{"compound": "A15 Nb3Rh", "method": "PBE", "unit-cell volume [Å³]": 137.6, "number of atoms in the cell": 8, "volume per atom [Å³]": 17.20}
{"compound": "Ag3AuSe2", "space_group": "R32, rhombohedral", "method": "PBEsol", "cell volume (hexagonal axes, Z = 3) [Å³]": 383.5}
{"compound": "AlCrO4F", "space_group": "Pnma, orthorhombic", "method": "r²SCAN+rVV10", "conventional cell volume [Å³]": 332.6, "number of atoms in the cell": 28, "volume per atom [Å³]": 11.88}
{"compound": "erbium disilicide", "space_group": "P6/mmm, hexagonal", "method": "MACE-MPA-0 (machine-learned potential)", "remark": "not the ground state", "volume of the conventional unit cell [Å³]": 56.40, "number of atoms in the cell": 3}
{"compound": "Nb5C4O", "space_group": "R-3m, rhombohedral", "method": "r2SCAN", "unit-cell volume (hexagonal axes) [Å³]": 339.9, "number of formula units Z": 3, "volume per atom [Å³]": 11.33}
{"compound": "NaCl-type indium monotelluride", "method": "PBEsol", "cell volume V [Å³]": 233.4, "number of formula units Z": 4}
{"compound": "MgLaCd2", "space_group": "Fm-3m", "method": "MACE-MPA-0 (machine-learned potential)", "unit cell volume (Z = 4) [Å³]": 413.3}
{"compound": "diamond-cubic Ge", "space_group": "Fd-3m", "method": "r2SCAN", "volume of the unit cell (8 atoms) [Å³]": 182.6, "volume per atom [Å³]": 22.82}
{"compound": "cubic perovskite cesium strontium fluoride", "method": "PET-MAD-S 1.6 (machine-learned potential)", "cell volume (Z = 1) [Å³]": 108.1}
{"compound": "titanium(IV) sulfide", "space_group": "Pca21, orthorhombic", "method": "r2SCAN", "volume of the unit cell [Å³]": 209.2, "number of formula units Z": 4, "volume per atom [Å³]": 17.43}
{"compound": "orthorhombic GeS", "space_group": "Pnma", "method": "r²SCAN+rVV10", "cell volume (8 atoms) [Å³]": 166.8}
{"compound": "Pd2Ge3", "space_group": "P63/mmc, hexagonal", "method": "MS0", "unit cell volume [Å³]": 171.4, "number of formula units Z": 2}